First-principles data

Q: What does DFT (r2SCAN) give for tetragonal Ni2TlSe2 [I4/mmm]?
A: The largest sphere-integrated spin magnetisation is 0.78 μ_B.

Q: What does DFT (r2SCAN) give for orthorhombic Rh2PdRb2S4 [Fmmm]?
A: The largest sphere-integrated spin magnetisation is 0.67 μ_B and the total energy of the lowest non-AM ordering minus that of the lowest AM ordering is -77 meV per magnetic atom.

Q: What does DFT (r2SCAN) give for cubic InV6Si [Pm-3]?
A: The largest sphere-integrated spin magnetisation is 0.93 μ_B.

Task: estimate the DFT (r2SCAN) result for tetragonal AuCo2Nb2 [P4/mbm].
Answer: largest sphere-integrated spin magnetisation 1.09 μ_B, average spin splitting in the highest 1 eV of occupied states 0.078 eV, avg. spin splitting (CBM to CBM + 1 eV) 0.076 eV, maximal spin polarization P of the charge current 19 % and total energy of the lowest non-AM ordering minus that of the lowest AM ordering 11 meV per magnetic atom

Q: What does r2SCAN+U give for monoclinic PtCuBa3O6 [C2/c]?
A: The largest sphere-integrated spin magnetisation is 0.65 μ_B.

Task: estimate the r2SCAN+U result for tetragonal TiCrF6 [I4/mmm].
Answer: largest sphere-integrated spin magnetisation 3.11 μ_B

Q: What does DFT (r2SCAN) give for rhombohedral Sn3MnNa4S8 [R-3m]?
A: The largest sphere-integrated spin magnetisation is 4.37 μ_B.

Q: What does DFT (r2SCAN) give for monoclinic Ti2Te [C2/m]?
A: The largest sphere-integrated spin magnetisation is 0.60 μ_B.